Calculated properties

We ran r2SCAN on Sr2PdSn8 (space group P4/mmm) (remark: metallic, and in good metals electrons carry most of the heat) and found that its bulk modulus divided by modulus of rigidity is 2.18, its longitudinal acoustic velocity is 3.47 km s⁻¹, its v_t is 1.85 km s⁻¹, its average acoustic velocity is 2.07 km s⁻¹, its T_Debye is 206 K and its theoretical minimum κ_L is 0.44 W/mK.
We ran r2SCAN on Sr2Ca6Ru (space group Fm-3m, No. 225) (remark: metallic, and in good metals electrons carry most of the heat) and found that its bulk modulus divided by modulus of rigidity is 2.18, its longitudinal acoustic velocity is 3.36 km s⁻¹, its v_t is 1.79 km s⁻¹, its average acoustic velocity is 2.00 km s⁻¹, its T_Debye is 172 K and its theoretical minimum κ_L is 0.32 W/mK.
We ran r2SCAN+rVV10 on Ba3SeS2 (space group P-3m1) and found that its bulk modulus divided by modulus of rigidity is 1.75, its longitudinal acoustic velocity is 4.15 km s⁻¹, its v_t is 2.37 km s⁻¹, its average acoustic velocity is 2.63 km s⁻¹, its T_Debye is 242 K and its theoretical minimum κ_L is 0.47 W/mK.
We ran r2SCAN on LiPrW2O8 (space group P-1) and found that its bulk modulus divided by modulus of rigidity is 2.04, its longitudinal acoustic velocity is 4.50 km s⁻¹, its v_t is 2.45 km s⁻¹, its average acoustic velocity is 2.73 km s⁻¹, its T_Debye is 345 K and its theoretical minimum κ_L is 0.94 W/mK.
We ran r2SCAN on Ba2ScTaS6 (space group P21/c, No. 14) and found that its bulk modulus divided by modulus of rigidity is 2.19, its longitudinal acoustic velocity is 5.04 km s⁻¹, its v_t is 2.69 km s⁻¹, its average acoustic velocity is 3.00 km s⁻¹, its T_Debye is 310 K and its theoretical minimum κ_L is 0.70 W/mK.
We ran r2SCAN on HfZnAl (space group Imma, No. 74) (remark: metallic, and in good metals electrons carry most of the heat) and found that its bulk modulus divided by modulus of rigidity is 1.35, its longitudinal acoustic velocity is 5.25 km s⁻¹, its v_t is 3.20 km s⁻¹, its average acoustic velocity is 3.53 km s⁻¹, its T_Debye is 413 K and its theoretical minimum κ_L is 1.0 W/mK.
When Sc2Ni2Cu (space group Immm, No. 71) is calculated with r2SCAN (remark: metallic, and in good metals electrons carry most of the heat), the bulk modulus divided by modulus of rigidity is 3.57, the longitudinal acoustic velocity is 5.33 km s⁻¹, the v_t is 2.41 km s⁻¹, the average acoustic velocity is 2.71 km s⁻¹, the T_Debye is 326 K and the theoretical minimum κ_L is 0.92 W/mK.